DFT results

formula	space group	case	functional	remark	result
Ti3O7H2	C2/m	hole-type charge carriers	r²SCAN + spin-orbit coupling	The holes are so heavy that they may hop rather than move in bands, which the calculation assumes	Seebeck coefficient (1e+18 cm⁻³ doping, 300 K) 783 μV/K; Seebeck coefficient (1e+19 cm⁻³ doping, 300 K) 584 μV/K; Seebeck coefficient (1e+20 cm⁻³ doping, 300 K) 386 μV/K; Seebeck coefficient (1e+21 cm⁻³ doping, 300 K) 192 μV/K
C5H5CuN3O5	Pnma	-	r²SCAN+rVV10	-	modulus of rigidity 11.1 GPa; elastic modulus 29.9 GPa; ν 0.35; density 2.22 g/cc; modulus of hydrostatic compression 32.1 GPa; A^U 10
alpha-Mg3As2	-	selenium dopant on an arsenic site, site 24d at 0.27 0 0.25, in the growth that favours it most	r²SCAN with HSE06 band edges	-	formation energy in the +1 charge state with the Fermi level at the valence band maximum -1.14 eV; formation energy in the 0 charge state with the Fermi level at the valence band maximum 0.87 eV
DyGdCCl2	P3m1	-	r²SCAN+rVV10	-	μ_Gd (excl. Dy 4f moments) 6.95 μB; μ_C (excl. Dy 4f moments) -0.09 μB
Pd-Cu-Ag compound Pd9CuAg2	P4/mmm	-	r²SCAN	-	ωp 5.78 eV; rms electron group velocity at EF 4.26 ×10⁵ m/s; figure of merit ρ0λ 7.99 ×10⁻¹⁶ Ω m²; smallest principal plasma frequency 5.61 eV; maximum Drude plasma frequency 5.86 eV; resistivity–mean free path product along the best axis 7.89 ×10⁻¹⁶ Ω m²
BiRu2O7	I212121	-	r²SCAN	-	orbital-resolved DOS at EF for Bi 6s (eV⁻¹ per Bi atom) 0.068; orbital-resolved DOS at EF for Bi 6p (eV⁻¹ per Bi atom) 0.033; orbital-resolved DOS at EF for Ru 4d (eV⁻¹ per Ru atom) 0.30; orbital-resolved DOS at EF for O 2p (eV⁻¹ per O atom) 0.13
CuBSeS	Cc	interstitial H, in the growth that favours it most	r²SCAN with HSE06 band edges	-	defect formation enthalpy with the Fermi energy at midgap 1.65 eV
Cs2Hg2Br2I3Cl	Pm	-	PBEsol+D3	doubtful: it includes the strain energy of another functional's geometry	mixing enthalpy with respect to P21/m CsHgBrI2 and P21/m CsHgBrCl2 -1.092 meV per atom